Simulation summary

r2SCAN gives CaFe2O4-type strontium indate a density of 6.81 g cm⁻³, an energy above the convex hull of competing phases of -65 meV atom⁻¹ and a crystal binding energy relative to isolated atoms of 4.79 eV per atom. r2SCAN gives the (10-10) face of Ru<sub>3</sub>Mn<sub>3</sub>MgAs<sub>4</sub> [P-6m2] (outermost layer Mn, subsurface 2 As) a work function Φ of 4.26 eV. optB88-vdW predicts that the (100) face of NbTl<sub>2</sub>CsTe<sub>4</sub> [I-42m] (t<sub>film</sub> = 16.4 Å) (remark: doubtful: it includes the strain energy of another functional's geometry) has a surface energy per unit area of 0.28 J/m^2. r2SCAN gives ZnPd<sub>2</sub>IrSc<sub>4</sub> [R-3m] a shear modulus of 46.3 GPa, an E-modulus of 123 GPa, a lateral contraction ratio ν of 0.33, a density of 7.62 g cm⁻³, a bulk modulus of 119 GPa and a universal anisotropy factor A<sub>U</sub> of 0.05. r²SCAN+rVV10 gives the TiSi<sub>2</sub>(111) (Fddd)/cubic PbTiO<sub>3</sub>(100) interface a minimum interfacial distance of 1.69 Å and an interface dipole (ID) of 0.58 eV. r2SCAN predicts that Co<sub>2</sub>BaAsP [I4mm] has a volume of 18.7 Å^3/atom. r2SCAN gives GaAg<sub>3</sub>Ca<sub>4</sub> [Pmm2] (remark: metallic, and in good metals electrons carry most of the heat) a bulk-to-shear modulus ratio of 2.44, a longitudinal elastic wave velocity (v<sub>l</sub>) of 3.67 km s⁻¹, a shear wave velocity of 1.89 km s⁻¹, a Debye sound velocity v<sub>D</sub> of 2.11 km s⁻¹, a T<sub>D</sub> of 211 K and a minimal lattice thermal conductivity (k<sub>min</sub>) of 0.47 W/mK. r²SCAN+rVV10 predicts that K<sub>3</sub>SiTe<sub>3</sub> [C2/m] (remark: without LO-TO splitting) has a highest Γ-point phonon frequency of 448 cm⁻¹. r²SCAN+U+rVV10 gives TiAl<sub>2</sub>Br<sub>8</sub> [C2/c] an average frequency weighted by the Al partial VDOS of 338 cm⁻¹, an average frequency weighted by the Ti partial VDOS of 180 cm⁻¹ and an average frequency weighted by the Br partial VDOS of 107 cm⁻¹. r²SCAN+rVV10 with HSE06 band edges gives Vac<sub>Te</sub> in Al<sub>2</sub>Te<sub>5</sub> [C2/m] (Wyckoff position 4i (0.41, 0, 0.12), at the chemical potential limit that most favours the defect) (remark: further charges may be stable) a midgap formation energy of 1.20 eV. r2SCAN predicts that In<sub>3</sub>Mg [P4/mmm] has a shear modulus of 7.5 GPa, an E-modulus of 21.3 GPa, a lateral contraction ratio ν of 0.42, a density of 6.24 g cm⁻³, a bulk modulus of 43.1 GPa and a universal anisotropy factor A<sub>U</sub> of 0.65. HSE06 gives Al<sub>3</sub>V<sub>2</sub> [C2/m] (+2% uniaxial deformation along [001], cell otherwise fixed) a lowest zone-center optical phonon frequency (negative if imaginary) of 185.8 cm⁻¹.